DFT results

PET-MAD-S 1.6 (machine-learned potential) run on aluminum hydride [Cmcm, #63] finished: unit cell volume (Z = 12) = 470.5 Å³
HISS run on HgGa4Sb4Te [R3m, #160] finished: unit cell volume (hexagonal axes) = 883.1 Å³, number of formula units Z = 3, volume per atom = 29.44 Å³
vdW-DF-cx run on scandium iodide [R-3, #148] finished: unit cell volume (hexagonal axes, 24 atoms) = 884.4 Å³, volume per atom = 36.85 Å³
r²SCAN+D3(BJ)-ATM run on Tl2PdO2 [Cmc21, #36] finished: unit cell volume (20 atoms) = 383.3 Å³
DFT (r2SCAN) run on ScHf [P-6m2] finished: unit cell volume = 46.38 Å³, number of formula units Z = 1, volume per atom = 23.19 Å³
DFT (r2SCAN) run on LaRhSn [P-62m] finished: unit cell volume = 207.3 Å³, number of formula units Z = 3
DFT (r2SCAN) run on HfIr5Be2 [P4/mmm] finished: unit cell volume (8 atoms) = 104.6 Å³
DFT (r2SCAN) run on Ba3Ru2O8 [C2/m, #12] finished: unit cell volume = 431.1 Å³, number of formula units Z = 2, volume per atom = 16.58 Å³
r²SCAN+D4 run on Pt3Cu2B [Cmcm, #63] finished: unit cell volume (24 atoms) = 299.0 Å³
DFT (r2SCAN) run on Mg25Te2S23 [Immm] finished: unit cell volume = 1832 Å³, number of atoms in the cell = 100, volume per atom = 18.32 Å³
rev-vdW-DF2 run on C15 NaPt2 finished: unit cell volume = 427.7 Å³, number of atoms in the cell = 24
PET-OMat-S (machine-learned potential) run on SrTiNi2P2 [R3m, #160] finished: unit cell volume (hexagonal axes, Z = 3) = 312.6 Å³
DFT (r2SCAN) run on CdBeS2 [Pmc21, #26] finished: unit cell volume = 154.0 Å³, number of formula units Z = 2, volume per atom = 19.25 Å³
TM run on tin disulfide [I-42d, #122] finished: unit cell volume (12 atoms) = 319.6 Å³, volume per atom = 26.64 Å³
MS2 run on L21 Ru2MnGa finished: unit cell volume = 206.7 Å³, number of atoms in the cell = 16
DFT (r2SCAN) run on InGaAlP3 [P3m1, #156] finished: unit cell volume = 132.5 Å³, number of formula units Z = 1, volume per atom = 22.08 Å³